{"compound": "non-crystalline O-In (40 at.% In, balance O)", "system": "S(O) center, mean over sites", "method": "hybrid DFT (HSE06)", "remark": "this method failed its lab check; a learned potential made the glass", "effective correlation energy U (charge +1) [eV]": -1.52}
{"compound": "amorphous ZrO2", "system": "Rh on Zr's site, mean over sites", "method": "hybrid DFT (HSE06)", "remark": "this method failed its lab check; a learned potential made the glass", "effective correlation energy U (charge 0) [eV]": 0.78, "effective correlation energy U (charge -1) [eV]": 1.46, "effective correlation energy U (charge -2) [eV]": 0.67}
{"compound": "non-crystalline O-Nb (28.6 at.% Nb, balance O)", "system": "O(i) center, mean over sites", "method": "hybrid DFT (HSE06)", "remark": "this method failed its lab check; a learned potential made the glass", "effective correlation energy U (charge 0) [eV]": 0.94, "effective correlation energy U (charge -1) [eV]": -1.26}
{"compound": "amorphous Ga2O3", "system": "Sn on Ga's site, mean over sites", "method": "hybrid DFT (HSE06)", "remark": "this method failed its lab check; a learned potential made the glass", "effective correlation energy U (charge 0) [eV]": -0.77}
{"compound": "non-crystalline O-Al-Si (25 at.% Al and 12.5 at.% Si, balance O)", "system": "electrons trapped by the film itself, mean over sites", "method": "hybrid DFT (HSE06)", "remark": "this method failed its lab check; a learned potential made the glass; HSE06 spreads holes too much in silica", "effective correlation energy U (charge -1) [eV]": -0.82}